Calculated properties

Crystal	Space group	Theory	Result
Nb$_5$TiSb$_2$	P-4m2	r²SCAN	unit cell volume 146.2 Å³; number of atoms in the cell 8; volume per atom 18.27 Å³
Cu$_3$Pt	Pm-3m	GGA-PBEsol	unit cell volume 49.41 Å³; number of atoms in the cell 4